DFT results

Calculations on Mn2RuIn [F-43m, no. 216] with DFT-PBEsol yield a unit cell volume of 229.8 Å³ and a number of atoms in the cell of 16.
With r²SCAN+SOC, we obtain for HfTiZn4Al2 [P-6m2, no. 187] a cell volume V of 128.1 Å³, a number of formula units Z of 1 and a volume per atom of 16.01 Å³.
With r²SCAN+rVV10, we obtain for SiSF8 [R3, no. 146] a unit cell volume (hexagonal axes) of 427.2 Å³ and a number of formula units Z of 3.
With GAM, we obtain for ordered Hf0.5Zr0.5Ni2B2 [Cmmm, no. 65] a conventional cell volume of 199.2 Å³, a number of atoms in the cell of 20 and a volume per atom of 9.960 Å³.
With DFT-r2SCAN, we obtain for B2 CaPd a cell volume of 43.02 Å³ and a number of atoms in the cell of 2.
Calculations on TaNbAs2 [Cm] with DFT-PBEsol yield a cell volume (24 atoms) of 410.9 Å³.
Calculations on ZrTiGe2Si2 [F222] with DFT-PBE yield a unit-cell volume of 393.0 Å³ and a number of atoms in the cell of 24.
With DFT-r2SCAN, we obtain for Ge3MoN4 [P-6m2, no. 187] a unit cell volume (8 atoms) of 114.5 Å³.